Calculated properties

Formula & Symmetry & Case & Theory & Remark & Result \\
\hline
ordered KMgAs$_{0.5}$P$_{0.5}$ & P4mm & V$_{As}$ & DD-RSH-CAM & - & (3+/2+) charge transition level above the VBM 0.10 eV; (3+/2+) charge transition level below the CBM 2.59 eV; (2+/+) charge transition level above the VBM 0.75 eV; (2+/+) charge transition level below the CBM 1.95 eV; (+/0) charge transition level above the VBM 2.35 eV; donor ionization energy (+/0) 0.34 eV \\
CaGa2Se4 & I422 & F on Se's site & r2SCAN+rVV10 with HSE06 band edges & further charges may be stable & (+/-) charge transition level above the VBM 1.59 eV; (+/-) charge transition level below the CBM 1.03 eV \\
rock-salt YN & Fm-3m & Zr on Y's site & DFT-HSE06 & further charges may be stable & (+/0) charge transition level above the VBM 1.10 eV; donor ionization energy (+/0) 0.00 eV \\
ordered AlSb$_{0.75}$As$_{0.25}$ & P$\bar{4}$3m & V$_{Sb}$ & r2SCAN+rVV10 with HSE06 band edges & further charges may be stable & (+/-) charge transition level above the VBM 0.55 eV; (+/-) charge transition level below the CBM 0.87 eV \\
Sr2GeO4 & P21/c & interstitial Sr & DFT-HSE06 & further charges may be stable & (2+/0) charge transition level above the VBM 4.04 eV; (2+/0) charge transition level below the CBM 1.49 eV \\
ordered Hf$_{0.5}$Zr$_{0.5}$O$_2$ & Pc & Ga$_{Hf}$-La$_{Zr}$ complex, atomically ordered alloy & DFT-r2SCAN & the host may rearrange around Ga_Hf–La_Zr(0) & (0/2-) charge transition level above the VBM 0.68 eV \\
amorphous Sc2O3 & - & P on Sc's site, mean over sites & DFT-HSE06 & this method failed its lab check; a learned potential made the glass & (2+/+) charge transition level above the VBM 4.67 eV; (2+/+) charge transition level below the CBM 0.81 eV; (+/0) charge transition level above the VBM 2.62 eV; donor ionization energy (+/0) 2.86 eV; acceptor ionization energy (0/-) 4.88 eV; (0/-) charge transition level below the CBM 0.61 eV \\
wurtzite-stannite Cu$_2$HgGeS$_4$ & - & Ge$_{Cu}$ & r2SCAN with HSE06 band edges & further charges may be stable & (3+/+) charge transition level above the VBM 0.24 eV; (3+/+) charge transition level below the CBM 0.94 eV \\